SevenNet-l3i5 (machine-learned potential) predicts that As7 Sb1 Sc6 Y2 in Imm2 has a unit cell volume of 717.1 Å³, a number of formula units Z of 2 and a volume per atom of 22.41 Å³.

r²SCAN+U gives Co1 O8 Rh2 Te1 in Cmmm a unit cell volume (Z = 2) of 256.8 Å³.